First-principles data

DFT-HSE06 predicts that Na3LiTh2S6 (space group C2/m) has a calculated E$_g$ of 3.74 eV.
DFT-HSE06 predicts that Cd$_2$Mg$_2$S$_2$Te$_3$Zn (space group Cm) has a calculated E$_g$ of 1.68 eV.
DFT-r2SCAN gives L10 MnGa (space group P4/mmm) a K$_0$ of 101 GPa.
DFT-r2SCAN predicts that Ba$_4$PSb$_3$Zn$_2$ (space group Cm) has a lowest optical phonon frequency at Γ (imaginary shown as negative) of 43.40 cm⁻¹.